AlLaRh (P-62m, No. 189)
functional: r2SCAN meta-GGA
per-atom electron population of the occupied La(5d) states: 2.2
lanthanum 5d band centre (filled states only, Fermi level at zero): -2.38 eV
per-atom electron population of the occupied La(4f) states: 0.2
lanthanum 4f band centre (filled states only, Fermi level at zero): -1.74 eV
per-atom electron population of the occupied Rh(4d) states: 8.4
rhodium 4d band centre (filled states only, Fermi level at zero): -2.40 eV

RbBr (R3m), on the lattice of RbCl
functional: r2SCAN meta-GGA
hole effective mass mh* harmonically averaged over directions: 1.286 m0

Ca2Ge4PtRh3 (P-4m2, No. 115)
functional: r2SCAN meta-GGA
remark: metallic, and in good metals electrons carry most of the heat
B/G: 3.61
P-wave velocity VP: 4.65 km s⁻¹
transverse acoustic velocity: 2.09 km s⁻¹
average sound velocity: 2.36 km s⁻¹
θD: 268 K
κL,min: 0.72 W/mK

BiHgLi(100) surface (Pnma, No. 62)
functional: r2SCAN+D4
surface energy per unit area: 0.3 J m-2

C18H54B2P2Si4 (P-1, No. 2)
functional: r2SCAN+rVV10
shortest C–H distance: 1.09 Å
shortest B–H distance: 1.21 Å
shortest C–P distance: 1.81 Å
shortest Si–C distance: 1.87 Å

Ra2GdOsO6 (Fm-3m)
functional: r2SCAN meta-GGA
electron effective mass: 0.71 m0

Ba5O2Sb2 (P4/mmm, No. 123), at 300 kelvin
functional: r2SCAN+rVV10
a-axis κph within one 100 nm crystallite: 1.0 W/mK
b-axis κph within one 100 nm crystallite: 1.0 W/mK
intragrain lattice thermal conductivity along c for a grain size of 100 nm: 0.73 W/mK

C16H12AgClN2O4S (P-1, No. 2)
functional: r2SCAN+rVV10
G-modulus: 4.3 GPa
Young's modulus E: 11.7 GPa
Poisson's coefficient ν: 0.36
density: 1.96 g/cc
K: 13.0 GPa
universal anisotropy: 2.3

Mn8Si (Fmm2, No. 42)
functional: r2SCAN meta-GGA
Fermi-level DOS projected onto Mn 3d orbitals (per eV per Mn atom): 0.55
Fermi-level DOS projected onto Si 3p orbitals (per eV per Si atom): 0.29

Cd2Cl8PdRb2 (C2/m, No. 12)
functional: r2SCAN meta-GGA
r2SCAN gap without SOC: 2.09 eV

Cr3GaHfSe8 (R3m, No. 160)
functional: r2SCAN and PBEsol+U
remark: signs depend on the cell's orientation
piezoelectric tensor component e15: -0.12 C/m²
piezoelectric tensor component e22: 0.09 C/m²
piezoelectric tensor component e31: 0.10 C/m²
piezoelectric tensor component e33: 0.16 C/m²

BaGa2Pt2 (P4/nmm, No. 129)
functional: r2SCAN meta-GGA
reflectivity (450 nm): 44 %
reflectivity (550 nm): 60 %
reflectivity (633 nm): 66 %
reflectivity (650 nm): 66 %